Simulation summary

Crystal, Symmetry, System, Method, Result
monoclinic Au₃PdPt₈, C2/m, -, MACE-MPA-0 (machine-learned potential), volume 16.2 Å³ per atom
monoclinic NbLaCa₂O₆, Pc, Cr substitutional on Nb, r2SCAN with HSE06 band edges, transition level above valence band (+1/0) 1.48 eV; transition level below conduction band (+1/0) 3.63 eV
monoclinic LuCa₃Sb₃, Cc, -, r2SCAN+rVV10, calculated least direct gap with spin-orbit coupling 0.86 eV
spinel MnCr2S4, Fd-3m, -, r²SCAN, energy of formation -1.11 eV per atom
CaNi4O8, R-3m, -, HSE, calculated band gap 1.76 eV
monoclinic SnIr₂BaSb, P2₁/m, -, r²SCAN, colour CIELAB (L*) 78; colour CIELAB (a*) -1; colour CIELAB (b*) 11; colour CIELAB (C*) 11
Sr3Pt4As4, Immm, -, r²SCAN, states at Fermi level with spin-orbit coupling 0.31 per eV per atom
huttonite (ThSiO₄), -, -, HSE, calculated band gap 6.92 eV